We ran DD-RSH-CAM with spin-orbit coupling on orthorhombic MgSiAsP (No. 24) and found that its calculated band gap E_g is 2.00 eV.
When non-crystalline Ge0.27As0.23Se0.31S0.19 is calculated with r²SCAN+rVV10 (remark: a learned potential made the glass), the electronic dielectric constant is 7.47 and the relative permittivity ε_r (static) is 11.3.
When rhombohedral Pa2O4S (No. 166) is calculated with r²SCAN shifted to the HSE06 gap + spin-orbit coupling, the ordinary refractive index at 589 nm is 3.25 and the refractive index for 589 nm light polarised parallel to the c-axis is 3.20.
When monoclinic Rb3USe4 (No. 13) is calculated with r²SCAN+rVV10, the ΔH_f is -1.48 eV per atom.